DFT results

Mg2Ni3Al9 (space group C2/c); r²SCAN; NN Ni–Al separation 2.40 Å; NN Mg–Al separation 2.84 Å
Ba6OSe3S2 (space group C2/m); r²SCAN+rVV10; NN Ba–O separation 2.90 Å; NN Ba–S separation 3.12 Å; NN Ba–Se separation 3.21 Å
C26H20CoN10S2 (space group C2/m); r²SCAN+rVV10; NN C–H separation 1.08 Å; NN C–N separation 1.18 Å; shortest C–C distance 1.36 Å; NN C–S separation 1.62 Å; NN Co–N separation 2.08 Å
TlCoNpS3 (space group Cmcm); r²SCAN; NN Co–S separation 2.26 Å; NN Np–S separation 2.71 Å; NN Tl–S separation 3.22 Å